crystal & space group & functional & remark & magnetic moment [μB per formula unit] \\
\hline
rock-salt CrN & Fm-3m & DFT (PBEsol) & not the ground state & 1.84 \\
BaCo2Ga5 & Immm & r2SCAN meta-GGA & - & 0.00 \\
monoclinic BaMnGe$_2$S$_6$ & C2/c & r2SCAN meta-GGA & - & 0.00 \\
rhombohedral Fe$_2$S$_3$ (iron(III) sulfide) & R$\bar{3}$ & PBEsol+SOC & another spin order may be lower & 1.75 \\
Hf5Ti2B2 & P21/m & r2SCAN meta-GGA & - & 0.00 \\
Ba3Sn2O7 & I4/mmm & r2SCAN meta-GGA & - & 0.00 \\
orthorhombic PbTiO$_3$ (lead titanate) & Pbam & HSE06 hybrid DFT & - & 0.00 \\
triclinic La$_6$CoNiIn$_2$ & P$\bar{1}$ & r2SCAN meta-GGA & - & 0.00 \\